Simulation summary

r²SCAN predicts that Ga2NiHf6 in P-62m, No. 189 has a Ga 4p orbital occupancy per atom of 2.5 and a mean energy of the filled gallium 4p states measured from the Fermi level of -2.33 eV.

r²SCAN predicts that NiV9O15 in P-1 has a bulk modulus B of 230 GPa.

r²SCAN gives CsCeO(AsO4) in C2/c a principal component of the electric field gradient at the arsenic site of 1.47 ×10²¹ V/m², a η of the EFG at As of 0.60, a modulus of the arsenic nuclear quadrupole coupling e²Qq/h of 11.1 MHz and a highest As NQR frequency of 5.86 MHz.

r²SCAN gives Ga3Zn3Ag in P6_3/m, No. 176 an interband part of Im ε(ω) at a photon energy of 0.5 eV of 217, an interband part of Im ε(ω) at a photon energy of 0.75 eV of 159, an interband part of Im ε(ω) at a photon energy of 1 eV of 71, an interband part of Im ε(ω) at a photon energy of 1.25 eV of 56, an interband part of Im ε(ω) at a photon energy of 1.5 eV of 45 and an interband part of Im ε(ω) at a photon energy of 2 eV of 19.

r²SCAN predicts that Sc4Ni2ZnGa in R-3m has a unit-cell parameter a of 4.587 Å and a c-axis length of 22.50 Å.

r²SCAN predicts that yttrium oxycarbonate (Y2O2(CO3)) in Cmcm, No. 63 has a frequency of the highest polar LO mode of 1577 cm^-1.

r2SCAN+rVV10 predicts that ClO2SbF6 in P2/c, No. 13 has a mean atoms-in-molecules (AIM) charge on Sb of 3.40 e, a mean atoms-in-molecules (AIM) charge on Cl of 2.48 e, a mean atoms-in-molecules (AIM) charge on O of -0.84 e and a mean atoms-in-molecules (AIM) charge on F of -0.70 e.

r²SCAN predicts that RhPbRbF6 in Imma, No. 74 has a Rh 4d orbital occupancy per atom of 7.1, a band center ε_4d − E_VBM of occupied Rh states of -2.13 eV, a F 2p orbital occupancy per atom of 5.6 and a band center ε_2p − E_VBM of occupied F states of -4.17 eV.

r²SCAN predicts that LiClO4·H2O in C2/c, No. 15 has an electron DOS mass mde of 0.66 mₑ, a conduction band effective density of states Nc at 300 K of 1.4e+19 per cm³, an energy difference between the first and second conduction bands of 0.87 eV, an effective mass (holes) of 8.7 mₑ, an effective hole mass for density of states calculations of 13 mₑ and an effective valence band density of states (300 K) of 1.1e+21 per cm³.

r²SCAN gives WNa4O2N2 in P-1, No. 2 an electron DOS mass mde of 0.69 mₑ, a conduction band effective density of states Nc at 300 K of 1.5e+19 per cm³, an energy difference between the first and second conduction bands of 0.87 eV, an effective mass (holes) of 6.4 mₑ, an effective hole mass for density of states calculations of 9.9 mₑ and an effective valence band density of states (300 K) of 7.8e+20 per cm³.

r2SCAN+rVV10 predicts that tin(II) bromide iodide (SnIBr) in P3m1, No. 156 has a band center ε_4p − E_VBM of occupied Br states of -2.53 eV.

r²SCAN predicts that zincblende cadmium sulphide in F-43m, No. 216 has a Fröhlich coupling constant α for electrons of 0.548, a polaron binding energy for electrons of 20 meV, a polaron-renormalized electron effective mass of 0.17 mₑ, a hole Fröhlich coupling constant of 1.24, a binding energy of the hole polaron of 46 meV and a polaronic hole mass of 1.2 mₑ.

r²SCAN predicts that Sc2Se3 in Immm (-0.5% uniaxial strain along [010]) has a minimum optical phonon frequency ω_min at the Γ point (imaginary modes negative) of 77.69 cm^-1.

r2SCAN+U predicts that Co6OF11 in Amm2 has a bulk modulus B of 118 GPa.

PBEsol predicts that Sn2TeO5 in P-42_1c, No. 114 has an atomic volume of 16.9 Å³ per atom.

r²SCAN gives indium vanadate (InVO4) in Pnc2, No. 30 a mean atoms-in-molecules (AIM) charge on In of 2.04 e, a mean atoms-in-molecules (AIM) charge on V of 2.33 e and a mean atoms-in-molecules (AIM) charge on O of -1.09 e.

PBEsol predicts that Al2Pt3PdZr2 in P3m1, No. 156 has a density of states N(E) averaged over approximately EF ± 0.2 eV of 0.576 states/eV per atom, a VRH shear modulus G of 65.67 GPa, an E_VRH of 176.2 GPa, a single-crystal elastic constant C11 of 280.0 GPa, a single-crystal elastic constant C12 of 157.0 GPa and a single-crystal elastic constant C13 of 120.9 GPa.

r²SCAN predicts that Zr3Ga5 in Cmcm has a bulk modulus B of 120 GPa.

r2SCAN+rVV10 gives CoTi4Te4 in Ibam a net magnetic moment μ of 0.10 μB per atom.

r2SCAN+U gives CaNi3P4O14 in P2_1/c, No. 14 a P a-axis RMS displacement at 298 K of 0.063 Å, a b-axis RMS displacement of P at 298 K of 0.066 Å, an rms displacement of P along c at 298 K of 0.061 Å, an O a-axis RMS displacement at 298 K of 0.084 Å, a b-axis RMS displacement of O at 298 K of 0.083 Å and an rms displacement of O along c at 298 K of 0.085 Å.

r2SCAN+D3(BJ) gives AgRb3O2 in Ibam, No. 72 a CBM effective mass of 0.64 mₑ.

r2SCAN+rVV10 gives P21/c SrBiO3(10-1) on Fm-3m SrCl2(110) a work of separation W_sep of 0.729 J/m2, a shortest nearest-neighbor distance across the interface of 2.39 Å and an interface dipole of 0.0703 eV.

r2SCAN with HSE06 band edges gives interstitial Hf in Ba2Hf3O8 in C2/m (remark: further charges may be stable) a photoluminescence linewidth at 300 K for recombination of a valence-band hole with the defect in charge state +3 of 0.62 eV.

r²SCAN predicts that Pt6ZrY in P4/mmm, No. 123 has a real part ε1 of the complex permittivity for 633 nm light of 23 and an imaginary part of the relative permittivity at 633 nm of 35.

r²SCAN predicts that CaPdVO5 in P-1 has a formation energy from the elements of -2.15 eV atom⁻¹.

r²SCAN predicts that LLF (LiLuF4) in I4_1/a, No. 88 has a K/μ of 2.61, a speed of sound (longitudinal) of 4.75 km/s, a S-wave velocity VS of 2.39 km/s, a Debye velocity of 2.68 km/s, a Debye temperature (ΘD) of 354 K and a minimal lattice thermal conductivity (k_min) of 1.0 W/m-K.

r2SCAN+U gives CoMg2K3F9 in P-3m1, No. 164 a K 3p orbital occupancy per atom of 6.0, a band center ε_3p − E_VBM of occupied K states of -11.60 eV, a Co 3d orbital occupancy per atom of 7.1, a band center ε_3d − E_VBM of occupied Co states of -2.12 eV, a F 2p orbital occupancy per atom of 5.8 and a band center ε_2p − E_VBM of occupied F states of -3.57 eV.

WC predicts that AgIn5 in P4/mmm has a density of states N(E) averaged over approximately EF ± 0.2 eV of 0.417 states/eV per atom.

r²SCAN predicts that MgPt2Au in P4/mmm has a 5d-projected local density of states at the Fermi level per eV per platinum atom of 0.68 and a 5d-projected local density of states at the Fermi level per eV per gold atom of 0.28.

r²SCAN gives NbNiO4 in I4_1md, No. 109 a TC of 245 K, a magnetic ordering temperature in the mean-field approximation of 395 K, a paramagnetic Curie temperature θp of 395 K, a magnon bandwidth of 416 meV, a magnon stiffness constant D of 408 meV Å² and an exchange stiffness constant Aex of 2.5 pJ/m.

r2SCAN+rVV10 gives Zn3Al2Te6 in R3 a formation energy from the elements of -0.53 eV atom⁻¹.

rev-vdW-DF2 gives LuIBr in P2_1/m, No. 11 a theoretical energy band gap of 0.00 eV.